HfMoSi (#189); PBEsol+DMFT; electronic heat capacity coefficient γ: 9.654 mJ/(mol K²)
Fe2Co2Al7 (C2/m); PBEsol+DMFT; electronic heat capacity coefficient γ: 36.84 mJ/(mol K²)
full-Heusler Ni₂SnZr(110) slab, 4.4 Å film; PBEsol+DMFT; electronic heat capacity coefficient γ: 8.460 mJ/(mol K²)
GaSiTi (#63); PBEsol+DMFT; electronic heat capacity coefficient γ: 4.185 mJ/(mol K²)
Pd3In (R-3m); PBEsol+DMFT; electronic heat capacity coefficient γ: 4.788 mJ/(mol K²)
Mn2N (P63/mmc), +3.6% biaxial strain in the (0001) plane; PBEsol+DMFT; electronic heat capacity coefficient γ: 9.132 mJ/(mol K²)
TiTaPtAl5 (P4/mmm); PBEsol+DMFT; electronic heat capacity coefficient γ: 19.400 mJ/(mol K²)
Ag₂InO₄Ti (#12), on the lattice of Ag2CrInO4; PBEsol+DMFT; electronic heat capacity coefficient γ: 53.632 mJ/(mol K²)
InPd₃Sb₆Sn₂ (#148); PBEsol+DMFT; electronic heat capacity coefficient γ: 13.12 mJ/(mol K²)
Cr3Si-type Nb₃Sb, at 8 GPa; PBEsol+DMFT; electronic heat capacity coefficient γ: 3.924 mJ/(mol K²); vs lab value: Nb3Sb (A15, Pm-3n) at ambient pressure: Sommerfeld coefficient 4.4 mJ/(mol K²) (heat capacity)
HfRh₂Zn (#225); PBEsol+DMFT; electronic heat capacity coefficient γ: 2.076 mJ/(mol K²)
C₄MoTa₂Zr (#47); PBEsol+DMFT; electronic heat capacity coefficient γ: 6.680 mJ/(mol K²)
Fe₂GeSiY (#107), -0.75% biaxial strain in the (001) plane; PBEsol+DMFT; electronic heat capacity coefficient γ: 18.420 mJ/(mol K²)
IrCo, (010) film, about 8 Å thick ({0001} on the underlying hexagonal axes); PBEsol+DMFT; electronic heat capacity coefficient γ: 16.202 mJ/(mol K²)
C₄NV₄W (#166), on the lattice of Ti4WC4N; PBEsol+DMFT; electronic heat capacity coefficient γ: 17.74 mJ/(mol K²)
NbW₃ (#63); PBEsol+DMFT; electronic heat capacity coefficient γ: 3.708 mJ/(mol K²)